Calculated properties

rock-salt BaS in Fm-3m, no. 225 by DFT-PBE → conventional cell volume 267.2 Å³, number of formula units Z 4
luzonite AlGa3As4 in P-43m, no. 215 by DFT-r2SCAN → conventional cell volume (8 atoms) 182.0 Å³
HCl3O2 in P21, no. 4 by r2SCAN+D4 → conventional cell volume 260.9 Å³, number of formula units Z 2, volume per atom 21.74 Å³
V5Ru3 in P4/mmm by PET-OMAD-S (machine-learned potential) → conventional cell volume (Z = 1) 103.9 Å³
HoNiSi in Pnma by DFT-PBE → conventional cell volume 201.6 Å³, number of formula units Z 4
InV2Nb in Ama2, no. 40 by PET-OMat-S (machine-learned potential) → conventional cell volume (Z = 4) 267.9 Å³
Ti2CuRu in P4/mmm, no. 123 by DFT-r2SCAN → conventional cell volume (Z = 1) 57.31 Å³
MnCu5O4 in P4/mmm, no. 123 by r2SCAN+U → conventional cell volume 129.2 Å³, number of atoms in the cell 10
Sn5S9Se in P3m1, no. 156 by PBE+D3(BJ) → conventional cell volume 342.3 Å³, number of atoms in the cell 15, volume per atom 22.82 Å³
ZnMg4HgS4Se2 in Cm, no. 8 by DFT-PBE → conventional cell volume 584.6 Å³, number of atoms in the cell 24
NiTc in P4/mmm, no. 123 by MACE-MPA-0 (machine-learned potential) → conventional cell volume (2 atoms) 25.29 Å³
GaN in P42/mnm, no. 136 by DFT-HSE06 → conventional cell volume (Z = 4) 95.17 Å³
PbZrF6 in Cmme by DFT-r2SCAN → conventional cell volume (32 atoms) 451.4 Å³
InAu2AgSb2 in P-4m2, no. 115 by WC → conventional cell volume (6 atoms) 143.0 Å³, volume per atom 23.83 Å³
Mn2Na2GeO5 in Pnma, no. 62 by DFT-r2SCAN → conventional cell volume (40 atoms) 521.6 Å³
fcc Al by DFT-PBE → conventional cell volume (4 atoms) 65.86 Å³